Computed values

K2Na2Lu3FeO8 in C2/m / r2SCAN+U / unit cell volume (Z = 2): 434.9 Å³
AgAuF4 in P4/mcc / HSE / unit cell volume (12 atoms): 200.8 Å³ / volume per atom: 16.73 Å³
monoclinic MgNTi₂ in C2/m, No. 12 / PET-OMat-S (machine-learned potential) (remark: doubtful) / unit cell volume: 117.7 Å³ / number of formula units Z: 2
cubic HfKLaO₆Ti in F-43m, No. 216 / GGA-PBEsol / unit cell volume (40 atoms): 505.7 Å³ / volume per atom: 12.64 Å³
orthorhombic O₆Pb₂SnZr in Amm2, No. 38 / GGA-PBEsol / unit cell volume: 281.3 Å³ / number of formula units Z: 2
monoclinic CdTe₄Zn₃ in Cm, No. 8 / GGA-PBEsol / unit cell volume: 471.3 Å³ / number of formula units Z: 2 / volume per atom: 29.45 Å³
monoclinic CdGa₄Se₇ in C2/c, No. 15 / r²SCAN / unit cell volume: 1278 Å³ / number of atoms in the cell: 48 / volume per atom: 26.62 Å³
Chevrel phase Mo₆Se₈Tm / r²SCAN / unit cell volume (hexagonal axes): 917.1 Å³ / number of formula units Z: 3
cubic VW in Pm-3m, No. 221 / r²SCAN / unit cell volume (2 atoms): 28.83 Å³ / volume per atom: 14.42 Å³
orthorhombic MoNb in Cmmm, No. 65 / GGA-PBE / unit cell volume: 66.98 Å³ / number of formula units Z: 2
anatase HfO₂ / GGA-PBEsol / unit cell volume (12 atoms): 167.1 Å³ / volume per atom: 13.92 Å³
trigonal PdTe₂ in P-3m1, No. 164 / r²SCAN / unit cell volume (Z = 1): 75.35 Å³
hexagonal AlP₃Sc₂ in P-6m2, No. 187 / GGA-PBEsol / unit cell volume (Z = 1): 106.9 Å³
cubic AsFeSi in F-43m, No. 216 / GGA-PBE / unit cell volume: 174.8 Å³ / number of atoms in the cell: 12 / volume per atom: 14.57 Å³
HfCo3B in Pm-3m / r²SCAN / unit cell volume: 55.81 Å³ / number of formula units Z: 1
tetragonal As₃Cu in I-42d, No. 122 / r2SCAN+rVV10 / unit cell volume (Z = 4): 341.8 Å³
monoclinic BiFeO₆Sr₂ in P2₁/m, No. 11 / r2SCAN+U / unit cell volume: 267.0 Å³ / number of formula units Z: 2 / volume per atom: 13.35 Å³
tetragonal La₂MgSb₄ in P-4m2, No. 115 / r²SCAN / unit cell volume: 217.1 Å³ / number of formula units Z: 1
rock-salt CaSe in Fm-3m, No. 225 / r²SCAN / unit cell volume (Z = 4): 210.1 Å³ / volume per atom: 26.26 Å³
L12 FePd3 in Pm-3m / revTPSS / unit cell volume: 56.24 Å³ / number of formula units Z: 1
rhombohedral Ag₃NO₃Se in R3c, No. 161 / HSE / unit cell volume (hexagonal axes): 754.1 Å³ / number of formula units Z: 6 / volume per atom: 15.71 Å³
orthorhombic AsCu₃Se₄ in Pmm2, No. 25 / r²SCAN / unit cell volume (8 atoms): 173.1 Å³ / volume per atom: 21.64 Å³
triclinic Cu₂O₆TcZn in P-1, No. 2 / r2SCAN+rVV10 / unit cell volume: 223.4 Å³ / number of atoms in the cell: 20
tetragonal Mg₂NiRh in P4/mmm, No. 123 / MACE-MPA-0 (machine-learned potential) / unit cell volume (4 atoms): 59.09 Å³
double perovskite Ca₂LaNbO₆ / r²SCAN / unit cell volume: 279.0 Å³ / number of atoms in the cell: 20
tetragonal AsGe in I4₁/a, No. 88 / r²SCAN / unit cell volume: 808.0 Å³ / number of atoms in the cell: 32
cubic AlO₃Sc in Pm-3m, No. 221 / r²SCAN / unit cell volume: 46.99 Å³ / number of atoms in the cell: 5
monoclinic Al₂As₂In₄NSb₃ in Pm, No. 6 / PET-OMat-S (machine-learned potential) / unit cell volume: 334.4 Å³ / number of formula units Z: 1 / volume per atom: 27.87 Å³
rhombohedral Al₃N₇Sc₄ in R-3m, No. 166 / r²SCAN / unit cell volume (hexagonal axes): 423.5 Å³ / number of atoms in the cell: 42
CaHgZnTe3 in P3m1 / GGA-PBEsol / unit cell volume: 207.7 Å³ / number of formula units Z: 1
monoclinic AgNiPS₄ in C2/m, No. 12 / r2SCAN+rVV10 / unit cell volume: 537.0 Å³ / number of atoms in the cell: 28
cubic CTi₃Zn₃ in Fd-3m, No. 227 / r²SCAN / unit cell volume: 1520 Å³ / number of formula units Z: 16 / volume per atom: 13.57 Å³